Task: estimate the DFT (LDA) result for the magnesium mercury zinc telluride MgHgZn₂Te₄ (Cm, no. 8).
Answer: cell volume V (16 atoms) 471.8 Å³

Task: estimate the PET-OMATPES (a learned potential that was trained on r²SCAN), at its own relaxed structure and not DFT's result for gamma-CuTi-type AgTi.
Answer: cell volume V 68.60 Å³ and number of atoms in the cell 4

Task: estimate the DFT (PBEsol) result for the indium gallium aluminum antimonide In₃GaAl₂Sb₆ (P3m1, no. 156).
Answer: cell volume V (Z = 1) 380.9 Å³ and volume per atom 31.74 Å³

Task: estimate the SevenNet-0+D3(BJ) (machine-learned potential) result for CuAsF₅ (C2/c, no. 15) (remark: not the ground state).
Answer: cell volume V (Z = 4) 380.4 Å³ and volume per atom 13.59 Å³